DFT results

* ordered Rb2AuI0.5Cl0.5 (P2/m, no. 10): r²SCAN + spin-orbit coupling SOC-corrected r2SCAN band gap 3.02 eV
* amorphous Al0.7Y0.3O1.5 on 3C-SiC: r²SCAN with hybrid band edges (remark: a learned potential made the glass; this method failed its lab check) conduction band offset (insulator minus the semiconductor) 2.552 eV, valence band offset (barrier for holes from the semiconductor into the insulator) 1.806 eV
* Bi2NiRuZr2 (I-42d, no. 122): HSE06 calculated minimum direct energy gap 0.98 eV, calculated energy gap including spin-orbit interaction 0.66 eV, calculated lowest direct bandgap including spin-orbit interaction 0.94 eV
* HoIr (Pm-3m, no. 221): r²SCAN Ho 5d PDOS per atom integrated over occupied states 2.2, centre of gravity of the occupied Ho 5d states with respect to the Fermi energy -3.09 eV, Ir 5d PDOS per atom integrated over occupied states 8.1, centre of gravity of the occupied Ir 5d states with respect to the Fermi energy -2.73 eV